Simulation summary

| crystal | symmetry | method | 300 K effective density of valence-band states NV [per cm³] | ΔE to next VB (same spin) [eV] | splitting between the highest spin-up and highest spin-down valence states [eV] |
|---|---|---|---|---|---|
| Li2CeScSe4 | P2/m | r2SCAN | 1.2e+21 | 1.40 | 1.44 |
| Y6CoI10 | P-1 | r2SCAN+rVV10 | 9.6e+19 | 0.06 | 0.21 |
| NaInUCl6 | P-31c | r2SCAN+U | 2.1e+19 | 0.00 | 0.30 |
| CeSbBr6 | C2/m | r2SCAN+rVV10 | 3.1e+21 | 1.18 | 1.16 |
| CsHgRuBr6 | C2 | r2SCAN+rVV10 | 2e+20 | 0.09 | 0.31 |
| MgFeCr4O8 | Cm | r2SCAN+U | 7.4e+20 | 0.69 | 0.96 |
| Ba2YWO6 | P4_2/m | r2SCAN+U | 4.6e+20 | 0.00 | 2.34 |
| KCeBr4 | C2/m | r2SCAN+rVV10 | 2.9e+21 | 1.84 | 1.82 |
| MnScInF6 | P312 | r2SCAN+U | 6.6e+19 | 0.53 | 0.41 |
| Na3MnCl6 | P2_1/c | r2SCAN+U | 5.3e+20 | 0.00 | 0.51 |
| CuCoFeF6 | P42nm | r2SCAN+U | 1e+21 | 0.00 | 1.03 |
| RbBiCoCl6 | C2 | r2SCAN+U+rVV10 | 2.6e+20 | 0.38 | 0.17 |